DFT results

formula  theory  remark  result
tetragonal lanthanum oxyfluoride (101) covered by rhombohedral bismuth selenide (0001)  r²SCAN+rVV10  -  work of separation 0.37 J/m²; shortest distance across 3.29 Å; interface dipole 0.07 eV
I41/amd YSi2(001) on Immm V3B4(001)  r²SCAN+rVV10  -  work of separation 4.02 J/m²; shortest distance across 2.10 Å; contact potential 0.49 eV
orthorhombic tantalum(V) nitride (001) covered by trigonal hafnium diselenide (0001)  r²SCAN+rVV10  -  work of separation 0.46 J/m²; shortest distance across 2.95 Å; interface dipole -0.01 eV
rhombohedral boron(01$\bar{1}$2) covered by fcc silver(111), coincidence cell 4  r²SCAN+rVV10  this method failed a lab check: work of separation  work of separation 2.16 J/m²
Cmc21 Sr2Nb2O7(010) on F-43m NbFeSb(100)  r²SCAN+rVV10  -  work of separation 1.24 J/m²; shortest distance across 1.95 Å; interface dipole 0.14 eV
C2/m Gd3BiO3(001) on P-3m1 ZrSe2(0001)  r²SCAN+rVV10  -  work of separation 1.21 J/m²; shortest distance across 2.93 Å
trigonal lithium hexafluorozirconate (10$\bar{1}$1) covered by monoclinic yttrium orthosilicate (20$\bar{1}$)  r²SCAN+rVV10  -  work of separation 1.39 J/m²; shortest distance across 1.93 Å; interface dipole -1.62 eV
P63/mmc Mg(0001) on Fm-3m TbAs(100)  r²SCAN+rVV10  -  work of separation 0.933 J/m²; shortest distance across 2.65 Å; contact potential -0.106 eV
molybdenum(110)/Sn-terminated 211 MAX-type titanium tin carbide (0001) stack  r²SCAN+rVV10  -  work of separation 3.48 J/m²; work of adhesion (at most twice the metal's surface energy) 3.48 J/m²; contact angle 88 degrees; spacing 2.38 Å
chalcopyrite CuBS$_{2}$(110) covered by hexagonal ruthenium(10$\bar{1}$0)  r²SCAN+rVV10  this method failed a lab check: work of separation  work of separation 2.40 J/m²
2L-PbSb$_{2}$Te$_{4}$  r²SCAN+rVV10  this method failed a lab check: work of separation  work of separation 0.319 J/m²
zircon-type hafnium silicate (101) covered by tetragonal Nb$_{4}$N$_{5}$(100)  r²SCAN+rVV10  this method failed a lab check: work of separation  work of separation 1.59 J/m²